## AsB<sub>4</sub>NP<sub>2</sub> (space group Amm2)
DFT-PBE results
unit cell volume (Z = 2): 173.9 Å³
volume per atom: 10.87 Å³

## CrCo2Al (space group Fm-3m)
MACE-MPA-0 (machine-learned potential) results
volume of the conventional unit cell (Z = 4): 186.1 Å³

## calcium molybdate (space group I4<sub>1</sub>/amd)
DFT (r2SCAN) results
conventional cell volume: 357.4 Å³
number of formula units Z: 4

## Ga<sub>3</sub>O<sub>6</sub>Sc (space group R3)
DFT-PBEsol results
volume of the unit cell (hexagonal axes, Z = 3): 314.8 Å³
volume per atom: 10.49 Å³